Ti₂Pd₂GeSi (Pmn2₁, No. 31) | PBE | volume of the unit cell 184.4 Å³ | number of atoms in the cell 12
FrTlBr₂ (francium thallium bromide) (R3̄m, No. 166) | B3PW91 | volume of the unit cell (hexagonal axes, Z = 3) 546.8 Å³
Y₃AlO₆ (yttrium aluminum oxide) (Cmc2₁, No. 36) | r2SCAN | volume of the conventional unit cell 521.6 Å³ | number of atoms in the cell 40
Lu-In compound Lu₃In₅ (Cmmm, No. 65) | HSE12+SOC | unit-cell volume (16 atoms) 393.4 Å³
ordered Ga₀.₈Al₀.₂As (Cm, No. 8) | PBE | conventional cell volume 478.2 Å³ | number of atoms in the cell 20 | volume per atom 23.91 Å³
LaRhGe₃ (lanthanum rhodium germanide) (I4mm, No. 107) | r2SCAN+rVV10 | cell volume (10 atoms) 196.3 Å³ | volume per atom 19.63 Å³
Li3RaP2 (C2/m) | r2SCAN | unit cell volume (24 atoms) 492.5 Å³
Nb₃MoSe₂S₆ (Imm2, No. 44) | rev-vdW-DF2 | volume of the unit cell (Z = 2) 462.2 Å³
Li₁₀Mg₄MoN₈ (lithium magnesium molybdenum nitride) (I4̄m2, No. 119) | HSEsol | unit cell volume 467.8 Å³ | number of formula units Z 2
Fr2RbSiF7 (Cmmm) | r2SCAN | unit cell volume 842.6 Å³ | number of formula units Z 4
Ca2Ag (Pnma) | PET-OMAD-S (machine-learned potential) | cell volume V 382.4 Å³ | number of atoms in the cell 12
OsC3O3I3 (P-1) | r2SCAN+D3 | unit-cell volume 493.0 Å³ | number of atoms in the cell 20
hexagonal close-packed Pd | PBEsol | unit-cell volume (2 atoms) 29.36 Å³
AgAlS₂ (silver aluminum sulfide) (P3m1, No. 156) | r2SCAN | unit cell volume (4 atoms) 73.40 Å³
BiTiOsO6 (P21) | HSE06 | unit cell volume (Z = 2) 230.8 Å³
hexagonal Y₂O₂S | r2SCAN | unit-cell volume (Z = 1) 82.20 Å³